DFT results

r2SCAN with HSE06 band edges predicts that the point defect N$_{Sb}$ in wurtzite-derived Mg$_{2}$SbN$_{3}$ (chemical potential limit: equilibrium with host decomposition phases) has an energy of defect formation with the Fermi level at the gap centre of 4.58 eV.
MS-PBEl gives ScTiMn4 (F-43m) (spins parallel) a magnetic moment per atom of 0.46 μB/atom.
r2SCAN+rVV10 with HSE06 band edges gives a copper monotelluride (001) contact to cubic hafnium oxide (111) (remark: this method failed a lab check: a barrier's change between two metals on one substrate) a Φ$_{Bn}$ of 2.41 eV and a Φ$_{Bp}$ of 3.02 eV.
PBEsol gives CoNi$_{5}$ (P4/mmm) (+1.6% [110] uniaxial strain) a magnetic moment per atom of 0.79 μB/atom.
r2SCAN predicts that TiSiSb (P4/nmm) has an electron-phonon resistivity at 300 K of 24.0 μΩ-cm.
r2SCAN+D3(BJ)+SOC predicts that BiSeBr (P6$_{3}$mc) (+1.5% isotropic strain within the (0001) plane) has a volume of 32.1 A^3/atom.
r2SCAN gives Cs$_{2}$AgAl$_{3}$F$_{12}$ (R$\bar{3}$m) a r2SCAN E$_{g}$ w/o SOC of 4.27 eV.
PBEsol gives ordered Si$_{0.875}$Sn$_{0.125}$ (I$\bar{4}$2m) a single-crystal elastic constant C33 of 138.1 GPa, a single-crystal elastic constant C44 of 65.57 GPa, a ν (Hill average) of 0.236, a hardness (Vickers, empirical estimate) of 8.189 GPa, a speed of sound (longitudinal, polycrystalline) of 7.186 km/s and a transverse wave speed c$_{T}$ in a polycrystalline solid of 4.225 km/s.